gamma-CuI (F-43m) by the RPA on formation and cohesion (on r2SCAN's orbitals) => ACFDT-RPA formation energy -0.31 eV atom⁻¹, atomisation energy per atom within the random phase approximation (RPA) 2.53 eV atom⁻¹; vs lab value: formation enthalpy -68.2 kJ/mol (298 K), cohesive energy 123 kcal/mol